First-principles data

orthorhombic YAu₄In intermetallic (Cmmm, orthorhombic) / HSE03 / density of electronic states g(E) within roughly 0.2 eV on either side of the Fermi level: 0.308 states/eV per atom